Simulation summary

| Crystal | Theory | Barrier height for holes going from CdCl2 to GeSe [eV] | Barrier height for electrons going from GeSe to CdCl2 [eV] |
|---|---|---|---|
| rhombohedral CdCl2 (0001)/orthorhombic GeSe (100) stack | r2SCAN+rVV10 with HSE06 band edges | -3.89 | -0.357 |